Calculated properties

- Ti4Ru5Al (P4/mmm), 99Ru Mössbauer spectrum: r2SCAN meta-GGA ⟨δ⟩ relative to Ru metal -0.06 mm/s